| Crystal | Symmetry | Theory | Result |
|---|---|---|---|
| Sr3LaMn2Ti2O12 | P1 | r2SCAN+U | band gap pressure coefficient -17.6 meV/GPa; computed dE_g/d ln V 3.10 eV; computed derivative of the smallest direct gap with respect to ln V 3.10 eV; logarithmic derivative of the magnetic moment with respect to volume 0.32; modulus of hydrostatic compression 176 GPa |
| SiPN3 | Cc, monoclinic | r2SCAN | band gap pressure coefficient 59.7 meV/GPa; computed dE_g/d ln V -8.59 eV; modulus of hydrostatic compression 144 GPa |